Simulation summary

NaB3O5 (P21/c) by r²SCAN+D4 → volume of the unit cell 1177 Å³, number of atoms in the cell 108, volume per atom 10.90 Å³
anatase TiO2 by LDA → volume of the unit cell 132.9 Å³, number of formula units Z 4
CeTe3 (Cmcm) by LAK → cell volume V 551.2 Å³, number of atoms in the cell 16
TiCrGeC (P-3m1) by r2SCAN → volume of the unit cell 101.6 Å³, number of atoms in the cell 8, volume per atom 12.70 Å³
Gd(CN2)F (Pnma) by r2SCAN → unit-cell volume (20 atoms) 280.4 Å³, volume per atom 14.02 Å³
Co3B (Pnma) by MACE-MPA-0 (machine-learned potential) → cell volume 149.1 Å³, number of formula units Z 4
TaHf7Si8 (Pmmm) by r2SCAN → unit cell volume (Z = 1) 276.2 Å³
Ga3AlN4 (P3m1) by PET-OMAD-S (machine-learned potential) → unit-cell volume 89.25 Å³, number of atoms in the cell 8, volume per atom 11.16 Å³